Compound & Symmetry & Functional & Small-sphere absorption in water over the 400–700 nm range [μm²/μm³] & Small-sphere absorption in water over the 700–1350 nm range [μm²/μm³] \\
\hline
hexagonal YAuSi & P63/mmc & DFT (r2SCAN) & 22 & 6.2 \\
trigonal Zr6CO2 & P-31m & DFT (r2SCAN) & 15 & 6.9 \\
tetragonal Ca2Pd7ZnP3 & I-4m2 & DFT (r2SCAN) & 21 & 5.5 \\
TaNb6Ru & I4/mmm & DFT (r2SCAN) & 11 & 3.2 \\
cubic VMoIrSi & F-43m & DFT (r2SCAN) & 5.8 & 1.5 \\
hexagonal Y3Mg3Pd2Al & P-62m & DFT (r2SCAN) & 21 & 5.4 \\
monoclinic La3U2Tc4 & C2/m & DFT (r2SCAN) & 11 & 3.6 \\
Ag3PdF8 & R-3m & DFT (r2SCAN) & 21 & 8.3 \\
orthorhombic LaZn5Ga7 & Imm2 & DFT (r2SCAN) & 6.9 & 1.6 \\
orthorhombic CeYbSe3 & Cmcm & r²SCAN+rVV10 & 7.8 & 2.8 \\
orthorhombic ordered LaAs0.25P0.75 & Cmmm & r²SCAN+rVV10 & 10 & 4.7 \\
orthorhombic Ti4Co3Cu & Pmmm & DFT (r2SCAN) & 9.3 & 6.9 \\
orthorhombic Zr3NiIr2ZnGa2 & Amm2 & DFT (r2SCAN) & 12 & 4.7 \\
CuIrS4 & P21/c & DFT (r2SCAN) & 12 & 3.9 \\
tetragonal Y3Rh2Ag & P4/mmm & DFT (r2SCAN) & 25 & 7.0 \\
hexagonal CaFe3Si2 & P6/mmm & DFT (r2SCAN) & 18 & 5.1 \\
monoclinic AuGeSe3 & C2/m & r²SCAN+rVV10 & 13 & 2.4 \\
tetragonal VCoRh2 & P4/mmm & DFT (r2SCAN) & 7.2 & 2.5 \\
tetragonal Cu2InGeTe4 & I-42m & r²SCAN+rVV10 & 8.9 & 5.3 \\
tetragonal CaAl12 & I4/mmm & DFT (r2SCAN) & 4.2 & 1.3 \\
Sc4NiPd3 & P4/mmm & DFT (r2SCAN) & 28 & 7.4 \\
tetragonal PtCu2Au & P4/mmm & DFT (r2SCAN) & 19 & 4.7 \\
RhPt3Sb8 & R-3 & DFT (r2SCAN) & 8.3 & 2.5 \\
tetragonal NbWIr2 & P4/mmm & DFT (r2SCAN) & 8.5 & 6.0 \\
TiNbCAs & P63mc & DFT (r2SCAN) & 13 & 4.9 \\
hexagonal SrAuGe & P-6m2 & DFT (r2SCAN) & 28 & 10 \\
hexagonal La5Sn3As & P63/mcm & DFT (r2SCAN) & 15 & 5.8 \\
monoclinic Nb6Ru5Pt & C2/m & DFT (r2SCAN) & 7.8 & 3.3 \\
cubic ScMg2Pd & F-43m & DFT (r2SCAN) & 21 & 8.3 \\
hexagonal SrPt & P63/mmc & DFT (r2SCAN) & 18 & 7.6 \\
hexagonal Sc6MnGa2 & P-62m & DFT (r2SCAN) & 19 & 6.7 \\
La2Rh5GaB2 & P4/mbm & DFT (r2SCAN) & 12 & 7.7 \\